DFT results

Ca$_3$Mn$_2$CoRu$_3$As$_6$ in F222, at the lattice parameters of Ca$_3$Mn$_2$CoRu$_3$P$_6$ by PBEsol+DMFT => electronic heat capacity coefficient γ 33.30 mJ/(mol K²)
RhCoZnSn (110) in F$\bar{4}$3m, 8.6 Å thick layer by PBEsol+DMFT => electronic heat capacity coefficient γ 15.164 mJ/(mol K²)